crystal & symmetry & method & relative change in ρ at one-tenth of the assumed scattering rate [%] \\
\hline
ZrCo$_3$Ge$_2$ & C2/m & r2SCAN+DMFT at 600 K with a fixed double counting & 70 \\
Zr3Co8Ga & R3m & r2SCAN+DMFT at 600 K with a fixed double counting & 72 \\